DFT results

[HSE06 with spin–orbit coupling] junction between ZnSe0.5625S0.4375 and Zn0.875Hg0.125Se on a (001) ZnSe substrate: conduction band offset Ec(Hg0.125Zn0.875Se) − Ec(ZnS0.4375Se0.5625) = -0.380 eV, valence band offset Ev(ZnS0.4375Se0.5625) − Ev(Hg0.125Zn0.875Se) = -0.322 eV, calculated band gap Eg of ZnSe0.5625S0.4375 = 2.549 eV, calculated band gap Eg of Zn0.875Hg0.125Se = 1.847 eV
[PBEsol] TiSi2-type TiGe2: D(E) averaged from about 0.2 eV below to about 0.2 eV above EF = 0.360 states/eV per atom, free-carrier plasma energy averaged over all directions = 4.888 eV, direction-averaged ρλ = 14.09 10⁻¹⁶ Ω m²